First-principles data

| Formula | Space group | Method | Remark | Result |
|---|---|---|---|---|
| V2MoN3 | P63/mmc, hexagonal | GGA-PBE | - | volume of the conventional unit cell (Z = 2) 109.0 Å³ |
| Cs2PdF3Cl | Amm2, orthorhombic | r²SCAN | - | unit cell volume (14 atoms) 365.1 Å³; volume per atom 26.08 Å³ |
| Sr2MnFeO6 | Cc, monoclinic | r²SCAN+U | - | volume of the unit cell (Z = 4) 477.6 Å³ |
| LaCu2Au | P4/mmm, tetragonal | LDA | - | unit cell volume 75.08 Å³; number of atoms in the cell 4; volume per atom 18.77 Å³ |
| In2NAs | P3m1, trigonal | GGA-PBEsol | - | cell volume 171.1 Å³; number of formula units Z 2 |
| Ag2ZnSnS4 | Ama2, orthorhombic | WC | - | unit cell volume (32 atoms) 729.6 Å³ |
| BeAlMoO4 | Pnma | r²SCAN+U | - | volume of the unit cell 267.1 Å³; number of atoms in the cell 28 |
| C15 LaOs2 | - | MACE-MPA-0 (machine-learned potential) | - | volume of the unit cell 465.1 Å³; number of atoms in the cell 24 |
| NbWMo2 | Pm, monoclinic | GGA-PBE | - | cell volume V (8 atoms) 131.1 Å³ |
| Cd2ZnS3 | Imm2 | r²SCAN | - | unit-cell volume (12 atoms) 278.9 Å³ |
| γ'-MoC | P63/mmc, hexagonal | PET-OMat-S (machine-learned potential) | - | unit cell volume (8 atoms) 83.57 Å³; volume per atom 10.45 Å³ |
| Cu2ZnNiO5 | R-3m, rhombohedral | r²SCAN+U | - | unit cell volume (hexagonal axes, Z = 24) 2115 Å³; volume per atom 9.790 Å³ |
| PdNiSn4 | R-3m, rhombohedral | PET-OMat-S (machine-learned potential) | - | conventional cell volume (hexagonal axes, Z = 3) 399.5 Å³ |
| Hf4ZrC4P | R3m, rhombohedral | GGA-PBE | - | volume of the conventional unit cell (hexagonal axes, Z = 3) 409.7 Å³ |
| CoNi8CuSn2 | P3m1, trigonal | r²SCAN+rVV10 | - | unit cell volume (12 atoms) 144.1 Å³ |
| FeCo3 | Pmmn, orthorhombic | GGA-PBEsol | - | cell volume V (Z = 4) 164.1 Å³ |
| CsCa4P2As | P4/mmm | MACE-MPA-0 (machine-learned potential) | - | conventional cell volume 273.0 Å³; number of formula units Z 1; volume per atom 34.13 Å³ |
| BaPbMo2O8 | I-4, tetragonal | PET-OMAD-S (machine-learned potential) | - | unit cell volume (24 atoms) 373.9 Å³ |
| TiSn2S6 | C2/m, monoclinic | PBE+D3(BJ) | - | volume of the conventional unit cell 382.7 Å³; number of formula units Z 2 |
| TlSb | Pm-3m, cubic | LDA | - | unit cell volume 53.38 Å³; number of formula units Z 1 |
| Al2GeSe | I-42d, tetragonal | r²SCAN | - | unit cell volume (16 atoms) 379.2 Å³; volume per atom 23.70 Å³ |
| Al3InSe4 | Pm-3m | PET-MAD-S 1.6 (machine-learned potential) | - | cell volume V (8 atoms) 170.3 Å³ |
| CaHgZnS3 | P3m1, trigonal | r²SCAN | - | unit cell volume (Z = 1) 152.0 Å³; volume per atom 25.34 Å³ |
| Ti2N2S | Cmc21, orthorhombic | r²SCAN | - | unit cell volume (Z = 4) 360.9 Å³; volume per atom 18.05 Å³ |
| TiRuAl | Amm2, orthorhombic | GGA-PBEsol | - | unit cell volume 363.7 Å³; number of atoms in the cell 24 |
| Cs2CdS2O6 | R-3m, rhombohedral | revPBE | doubtful: it relaxed to a cell whose proportions differ from the given one's by over 8% | unit-cell volume (hexagonal axes) 704.9 Å³; number of formula units Z 3 |
| VSe2 | P-3m1, trigonal | PBE+D3(BJ) | - | volume of the conventional unit cell 56.27 Å³; number of atoms in the cell 3 |
| Na4P2S7 | Cm, monoclinic | r²SCAN+rVV10 | - | cell volume (26 atoms) 572.5 Å³; volume per atom 22.02 Å³ |
| Li2InGaSe4 | Pm, monoclinic | MACE-MPA-0+D3(BJ) (machine-learned potential) | - | volume of the unit cell 193.7 Å³; number of formula units Z 1; volume per atom 24.22 Å³ |
| MoPd3 | R-3m | TM | - | cell volume (hexagonal axes) 177.9 Å³; number of formula units Z 3; volume per atom 14.83 Å³ |
| Pt7Sb | Fm-3m, cubic | rMS-RPBEl | - | conventional cell volume (32 atoms) 499.8 Å³ |
| TiAl5 | P-3m1, trigonal | LDA | - | unit cell volume (Z = 2) 189.7 Å³; volume per atom 15.80 Å³ |